Calculated properties

Crystal  Symmetry  Theory  Remark  Result
Ni3Ag  Pm-3m  PBEsol  -  cell volume 47.70 Å³; number of formula units Z 1; volume per atom 11.92 Å³
Mo2Co3Pt4  C2/m  PBEsol  -  unit cell volume (Z = 2) 242.2 Å³
CuCd2GaTe4  I-42m, No. 121  r2SCAN  -  volume of the conventional unit cell (16 atoms) 498.7 Å³
Hf2Ta2O9  P-1  r2SCAN  -  volume of the conventional unit cell 151.1 Å³; number of atoms in the cell 13
Ge2Bi2Se5  Cm, No. 8  r2SCAN  -  volume of the conventional unit cell (Z = 2) 507.3 Å³
CdHg4S5  I-4m2  PBEsol  -  volume of the unit cell (20 atoms) 506.8 Å³
ScCu2Al  Fm-3m  PET-OMat-S (machine-learned potential)  -  unit cell volume (16 atoms) 238.4 Å³
ordered Mg0.25Cd0.5Hg0.25Se  I-42m, No. 121  PET-OMat-S (machine-learned potential)  -  cell volume 469.4 Å³; number of atoms in the cell 16
SnI3F  R3m  r2SCAN+rVV10  -  unit cell volume (hexagonal axes, Z = 3) 565.6 Å³
ordered GaSe0.5S0.5  R3m, No. 160  r2SCAN  -  unit-cell volume (hexagonal axes) 289.0 Å³; number of atoms in the cell 12; volume per atom 24.08 Å³
In4AsP3S4  Cm  MACE-MPA-0 (machine-learned potential)  -  unit cell volume (Z = 2) 523.3 Å³
Cs3InO3  P21/c, No. 14  r2SCAN  -  cell volume V (28 atoms) 707.3 Å³; volume per atom 25.26 Å³
Nb2WSi6  C222  PET-MAD-S 1.6 (machine-learned potential)  -  volume of the conventional unit cell (18 atoms) 252.5 Å³
Mo3Cu2Al  P4/mmm  LDA  -  volume of the conventional unit cell (Z = 1) 81.03 Å³; volume per atom 13.51 Å³
Hf2BeGe3Se  P4/nmm  r2SCAN  -  unit cell volume 236.2 Å³; number of formula units Z 2; volume per atom 16.87 Å³
Zr6Ga2P  P-62m  r2SCAN  -  conventional cell volume (Z = 1) 180.2 Å³
Cd2SnO4  Pbam  r2SCAN  -  unit-cell volume 177.6 Å³; number of atoms in the cell 14; volume per atom 12.69 Å³
CdZnTe2  R3m, No. 160  PBE  -  unit cell volume (hexagonal axes) 394.3 Å³; number of formula units Z 3
KMo3Te3  P63/m, No. 176  r2SCAN+rVV10  -  unit cell volume (Z = 2) 369.3 Å³; volume per atom 26.38 Å³
Ag2InTeSe4  I-4m2, No. 119  r2SCAN  -  unit cell volume 372.0 Å³; number of formula units Z 2; volume per atom 23.25 Å³
YMn3Ga4O12  Im-3  r2SCAN  not the ground state  cell volume (40 atoms) 397.6 Å³; volume per atom 9.940 Å³
ordered CaCu2Se0.5S1.5  Cm, No. 8  SevenNet-l3i5+D3(BJ) (machine-learned potential)  -  unit cell volume 341.2 Å³; number of atoms in the cell 20; volume per atom 17.06 Å³
CsRbPdCl4  Pmmm, No. 47  HSE06  -  unit cell volume (7 atoms) 254.3 Å³
rutile (titania)  -  r2SCAN-L  -  unit cell volume (6 atoms) 62.86 Å³; volume per atom 10.48 Å³